We ran r²SCAN with the coupling to phonons on MgTi3N4 [Pm-3m] and found that its Sommerfeld constant γ from r2SCAN is 6.94 mJ/(mol K²).

When Sc4TiTaMo4C10 [R-3m] is calculated with r²SCAN with the coupling to phonons, the Sommerfeld constant γ from r2SCAN is 52.95 mJ/(mol K²).

We ran r²SCAN with the coupling to phonons on Nb6InSi [F4132] and found that its Sommerfeld constant γ from r2SCAN is 53.91 mJ/(mol K²).